Computed values

According to r2SCAN, Cs4TlCl5 (space group I4) has a volume of the unit cell (20 atoms) of 821.1 Å³. At the r2SCAN level, HfPtSi (space group Pnma, no. 62) shows a unit cell volume of 191.6 Å³ and a number of atoms in the cell of 12. At the Tersoff (force field) level, ordered Si0.5Ge0.5 (space group Cm, no. 8) shows a volume of the unit cell (16 atoms) of 340.4 Å³ and a volume per atom of 21.28 Å³. According to PBEsol, Cs2CaCl2I2 (space group I4/mmm) has a volume of the conventional unit cell of 550.5 Å³, a number of atoms in the cell of 14 and a volume per atom of 39.32 Å³. According to r2SCAN+rVV10, KH4BO4 (space group I-4, no. 82) has a conventional cell volume of 198.8 Å³ and a number of formula units Z of 2. According to PET-MAD-S 1.6 (machine-learned potential), Si (space group Pm-3m, no. 221) has a unit cell volume of 15.72 Å³, a number of atoms in the cell of 1 and a volume per atom of 15.72 Å³. According to PBEsol, HAlS2 (space group Pnma) (remark: doubtful) has a volume of the unit cell (Z = 4) of 257.1 Å³. At the r2SCAN level, LaAg16Ga8Al7Se32 (space group P-4, no. 81) shows a volume of the unit cell of 1613 Å³ and a number of formula units Z of 1. According to r2SCAN+rVV10, Rb2CeS3 (space group C2/m, no. 12) has a cell volume of 719.5 Å³ and a number of atoms in the cell of 24. According to SevenNet-0 (machine-learned potential), tetragonal SrHfO3 has a conventional cell volume of 278.5 Å³, a number of atoms in the cell of 20 and a volume per atom of 13.92 Å³. At the r2SCAN+rVV10 level, Mn5Fe2S8 (space group Pm) shows a volume of the conventional unit cell (Z = 1) of 315.5 Å³. At the PBEsol level, VPtSi (space group F-43m, no. 216) shows a unit-cell volume (12 atoms) of 192.0 Å³.